Compound	Symmetry	Case	Functional	Result
chalcopyrite As2SiZn	-	(110) slab	the study of adsorption in HSE06+D4 (starting from r²SCAN+rVV10's structures)	adsorption energy of O by HSE06+D4 0.23 eV; adsorption energy of S by HSE06+D4 -0.31 eV; adsorption energy of O less that of S by HSE06+D4 0.54 eV
NbS	I41md, No. 109	-	r²SCAN	quadrupole coupling size (S) 2.54 MHz; highest NQR line (S) 1.35 MHz